When Mg on Nd's site in Nd2Ti2O5S2 [I4/mmm] (in the growth that favours it most) is calculated with r²SCAN with HSE06 band edges (remark: further charges may be stable), the midgap formation energy is 1.50 eV.

When Ge on P's site in SrIn2P2 [P63/mmc] (in the growth that favours it most) is calculated with r²SCAN+rVV10 with HSE06 band edges, the midgap formation energy is 0.09 eV.

We ran r²SCAN with HSE06 band edges on F_S in Ag₂Ga₂S₃Te [C2, #5] (Wyckoff 4c, x = 0.25, y = 0.71, z = 0.7, in the chemical potential limit that most favors the defect) and found that its midgap formation energy is 0.99 eV.

When V_Na in NASICON-type As₃Hf₂NaO₁₂ (defect formation energy minimized over growth conditions) is calculated with r²SCAN with HSE06 band edges (remark: further charges may be stable), the midgap formation energy is -0.07 eV.

We ran r²SCAN with HSE06 band edges on V_Mg in MgO₅Sn₂ [Cmcm, #63] (defect formation energy minimized over growth conditions) and found that its midgap formation energy is 3.88 eV.

We ran r²SCAN with HSE06 band edges on V_S in Cu₂SSiTe₃Zn [Cm, #8] (defect formation energy minimized over growth conditions) and found that its midgap formation energy is 2.12 eV.

When V_Se in AgCdInSe₃ [Cm, #8] (2a site (0.5, 0, 0.25), most favorable growth conditions for the defect) is calculated with r²SCAN+rVV10 with HSE06 band edges, the midgap formation energy is 1.46 eV.